r²SCAN predicts that BaZnOTe [P3m1] has a V/N of 25.7 A^3/atom.